Computed values

crystal  symmetry  case  theory  remark  result
NaVH3BP2O10  C2/c  -  HSE06 hybrid DFT  -  calculated band gap 3.5 eV
cubic F6 Sn1 Sr1  Fm-3m, no. 225  Al_Sn  r2SCAN with HSE06 band edges  further charges may be stable  zero phonon line (electron capture at charge 0) 4.01 eV; relaxation energy (electron capture at charge 0) 2.64 eV; mean phonon energy (electron capture at charge 0) 57 meV; lower bound on the Huang Rhys factor (electron capture at charge 0) 46.2; classical barrier to nonradiative capture (electron capture at charge 0) 0.18 eV; emission peak if radiative (electron capture at charge 0) 1.38 eV
rhombohedral Sc2 Si1 Te1  R-3m, no. 166  -  HSE06 hybrid DFT  -  formation energy -1.1 eV per atom
La2MgPdO6  P21/c  -  r2SCAN meta-GGA  -  rms displacement along one axis at 0 K (La) 0.033 Å; rms displacement along one axis at 0 K (Mg) 0.047 Å; rms displacement along one axis at 0 K (Pd) 0.028 Å; rms displacement along one axis at 0 K (O) 0.057 Å